Calculations on ZrCu3 (Pmmn, No. 59) with r²SCAN yield a mean Zr Bader volume of 13.4 Å3 and a mean Cu Bader volume of 14.5 Å3.

Calculations on AgCu2TiS4 (I-42m, No. 121) with r²SCAN yield a mean Ag Bader volume of 20.6 Å3, a mean Cu Bader volume of 13.4 Å3, a mean Ti Bader volume of 10.6 Å3 and a mean S Bader volume of 25.0 Å3.

With r²SCAN, we obtain for Y3ZnSn2 (Pnma, No. 62) a mean Y Bader volume of 18.8 Å3, a mean Zn Bader volume of 23.3 Å3 and a mean Sn Bader volume of 39.4 Å3.

Calculations on Gd2SiBr2 (P-3m1) with r2SCAN+rVV10 yield a mean Gd Bader volume of 18.5 Å3, a mean Si Bader volume of 33.2 Å3 and a mean Br Bader volume of 37.9 Å3.

Calculations on C15H13F2NO4 (P-1, No. 2) with r2SCAN+rVV10 yield a mean C Bader volume of 8.5 Å3, a mean H Bader volume of 6.2 Å3, a mean O Bader volume of 15.3 Å3, a mean N Bader volume of 15.4 Å3 and a mean F Bader volume of 15.2 Å3.

With r²SCAN, we obtain for Mg4Rh7As6 (Im-3m, No. 229) a mean Mg Bader volume of 5.7 Å3, a mean Rh Bader volume of 18.2 Å3 and a mean As Bader volume of 19.0 Å3.

With r²SCAN, we obtain for MnCuZnGa (F-43m) a mean Mn Bader volume of 12.3 Å3, a mean Cu Bader volume of 13.2 Å3, a mean Zn Bader volume of 13.4 Å3 and a mean Ga Bader volume of 15.2 Å3.

Calculations on Cs2NaAsO4 (P21/m, No. 11) with r²SCAN yield a mean Cs Bader volume of 33.5 Å3, a mean Na Bader volume of 8.5 Å3, a mean As Bader volume of 7.8 Å3 and a mean O Bader volume of 17.7 Å3.

Calculations on orthorhombic antiperovskite Ca3GeO (Pnma, No. 62) with r²SCAN yield a mean Ca Bader volume of 14.2 Å3, a mean Ge Bader volume of 46.4 Å3 and a mean O Bader volume of 15.4 Å3.

With r²SCAN, we obtain for Sc2RuP (Amm2) a mean Sc Bader volume of 11.2 Å3, a mean Ru Bader volume of 25.2 Å3 and a mean P Bader volume of 22.6 Å3.

With r²SCAN, we obtain for YRh2In5 (Immm, No. 71) a mean Y Bader volume of 18.5 Å3, a mean Rh Bader volume of 23.4 Å3 and a mean In Bader volume of 21.5 Å3.

With r²SCAN, we obtain for RuPt7 (Fm-3m, No. 225) a mean Ru Bader volume of 13.4 Å3 and a mean Pt Bader volume of 15.4 Å3.